Within SCAN, rhombohedral Si₂Ge₃C₃ (R3m, no. 160) is found to have a unit cell volume (hexagonal axes) of 331.5 Å³, a number of atoms in the cell of 24 and a volume per atom of 13.81 Å³.

Within r2SCAN meta-GGA, orthorhombic Hf₃Ti₅Zn₂ (Amm2, no. 38) is found to have a unit cell volume (20 atoms) of 363.1 Å³.

Within Stillinger-Weber (force field), tetragonal CdS (P4₂/mnm, no. 136) is found to have a unit cell volume (8 atoms) of 218.5 Å³.

NbMo3C4 (Fmm2) was studied in HSE06 hybrid DFT, where its unit cell volume equals 333.4 Å³, its number of formula units Z equals 4 and its volume per atom equals 10.42 Å³.

Within r2SCAN meta-GGA, tetragonal Cd₄ZnSe₅ (I-4, no. 82) is found to have a unit cell volume of 549.6 Å³ and a number of atoms in the cell of 20.

Within DFT (PBE), orthorhombic GeSc₂SeTe₃ (Imm2, no. 44) is found to have a unit cell volume (Z = 2) of 398.7 Å³.

Within DFT-LDA, tetragonal ReNCl₄ (I4, no. 79) is found to have a unit cell volume (12 atoms) of 245.3 Å³.

IrAgCd4Ga2 (R3m) was studied in optB88-vdW, where its unit cell volume (hexagonal axes) equals 495.0 Å³, its number of atoms in the cell equals 24 and its volume per atom equals 20.63 Å³.

Within r2SCAN+U, orthorhombic CoPuO₄ (Cmmm, no. 65) is found to have a unit cell volume of 145.9 Å³ and a number of atoms in the cell of 12.

orthorhombic HfPt₂ (Cmcm, no. 63) was studied in SevenNet-0 (machine-learned potential), where its unit cell volume equals 206.8 Å³ and its number of atoms in the cell equals 12.

Sc3Mo (Immm) was studied in r2SCAN+SOC, where its unit cell volume equals 166.7 Å³, its number of atoms in the cell equals 8 and its volume per atom equals 20.84 Å³.

half-Heusler MgAuSn was studied in PET-OMAD-S (machine-learned potential), where its unit cell volume (Z = 4) equals 263.6 Å³.

Th2Se5 (Pbcn) was studied in r2SCAN+rVV10, where its unit cell volume equals 683.2 Å³ and its number of formula units Z equals 4.

Within DFT-LDA, monoclinic Hg₄SeS₂Te (Pm, no. 6) is found to have a unit cell volume (8 atoms) of 222.2 Å³.

Within PET-OMat-S (machine-learned potential), hexagonal ScMnGe (P-62m, no. 189) is found to have a unit cell volume (Z = 3) of 148.5 Å³.

orthorhombic K₂ZnSi₂O₆ (C222₁, no. 20) was studied in DFT-LDA, where its unit cell volume (44 atoms) equals 594.0 Å³.

rhombohedral Ca₂HgZnTe₄ (R3m, no. 160) was studied in HSE06 hybrid DFT, where its unit cell volume (hexagonal axes) equals 907.6 Å³ and its number of atoms in the cell equals 24.

CeYTe3 (Cmcm) was studied in r2SCAN+rVV10, where its unit cell volume (20 atoms) equals 665.0 Å³.

Within CHGNet 0.3.0 (machine-learned potential), zinc blende TiC is found to have a unit cell volume (Z = 4) of 104.2 Å³.

tetragonal Mg₂CdZnS₄ (P4/mmm, no. 123) was studied in DFT (PBEsol), where its unit cell volume equals 141.8 Å³ and its number of atoms in the cell equals 8.

rhombohedral FrKBr₂ (R-3m, no. 166) was studied in DFT (PBEsol), where its unit cell volume (hexagonal axes, Z = 3) equals 501.0 Å³ and its volume per atom equals 41.75 Å³.

Within HSE06 hybrid DFT, cubic KLi₂Bi (Fm-3m, no. 225) is found to have a unit cell volume of 393.1 Å³ and a number of atoms in the cell of 16.

monoclinic Cs₃RbAu₂P₂ (Pm, no. 6) was studied in HSE06 hybrid DFT, where its unit cell volume (8 atoms) equals 280.0 Å³ and its volume per atom equals 35.00 Å³.

cubic Cs₂AgAlBr₆ (Fm-3m, no. 225) was studied in HSE06 hybrid DFT, where its unit cell volume (40 atoms) equals 1285 Å³ and its volume per atom equals 32.12 Å³.